Simulation summary

crystal & symmetry & method & E_form [eV/atom] & expt. \\
\hline
cubic indium(III) phosphide & F-43m & r2SCANh & -0.41 & formation enthalpy -88.7 kJ/mol (298 K) \\